Compound & Space group & Theory & Remark & Result \\
\hline
Ba2Mg3In2 & C2/m & r2SCAN meta-GGA & - & volume scaling exponent of the magnetic moment -0.24; bulk modulus under hydrostatic loading 27.5 GPa \\
FeRuIr6 & P4/mmm & r2SCAN meta-GGA & - & volume scaling exponent of the magnetic moment 0.71; bulk modulus under hydrostatic loading 334 GPa \\
La$_{2}$Y$_{3}$Ni$_{2}$ & C2/m & r2SCAN meta-GGA & - & volume scaling exponent of the magnetic moment 2.39; bulk modulus under hydrostatic loading 40.0 GPa \\
ThMn$_{12}$ & I-4m2 & r2SCAN meta-GGA & - & volume scaling exponent of the magnetic moment 0.73; bulk modulus under hydrostatic loading 67.3 GPa \\
MgVFe$_{4}$ & F-43m & r2SCAN meta-GGA & - & volume scaling exponent of the magnetic moment 0.90; bulk modulus under hydrostatic loading 119 GPa \\
W$_{2}$CrRh$_{9}$ & P4/mmm & r2SCAN meta-GGA & - & volume scaling exponent of the magnetic moment 1.38; bulk modulus under hydrostatic loading 272 GPa \\
Sc6MnGa5 & Immm & r2SCAN meta-GGA & - & volume scaling exponent of the magnetic moment 0.72; bulk modulus under hydrostatic loading 79.0 GPa \\
ordered Hf$_{0.75}$Zr$_{0.25}$V$_{2}$ & P3m1 & r2SCAN meta-GGA & - & volume scaling exponent of the magnetic moment 4.02; bulk modulus under hydrostatic loading 113 GPa \\
MgCrTiS$_{4}$ & Imma & r2SCAN meta-GGA & - & volume scaling exponent of the magnetic moment 0.33; bulk modulus under hydrostatic loading 84.7 GPa \\
Ti$_{4}$Nb$_{3}$ & I4/mmm & r2SCAN meta-GGA & - & volume scaling exponent of the magnetic moment 1.98 \\
Fe$_{2}$P$_{5}$O$_{16}$ & P2/c & r2SCAN+U & - & volume scaling exponent of the magnetic moment 0.42; bulk modulus under hydrostatic loading 35.6 GPa \\
Sc$_{5}$HfC$_{4}$ & C2/m & r2SCAN meta-GGA & - & volume scaling exponent of the magnetic moment 0.23; bulk modulus under hydrostatic loading 118 GPa \\
Ag2NiPO4 & Pmn21 & r2SCAN+U & - & volume scaling exponent of the magnetic moment 0.09; bulk modulus under hydrostatic loading 63.2 GPa \\
ScMgZrZn & P4mm & r2SCAN meta-GGA & - & volume scaling exponent of the magnetic moment 3.69; bulk modulus under hydrostatic loading 70.7 GPa \\
NdCoGe & P4/nmm & r2SCAN meta-GGA & 4f moments left out & volume scaling exponent of the magnetic moment 1.03; bulk modulus under hydrostatic loading 76.0 GPa \\
Sr2La2MgRuO8 & P-1 & r2SCAN meta-GGA & - & volume scaling exponent of the magnetic moment 0.45; bulk modulus under hydrostatic loading 132 GPa \\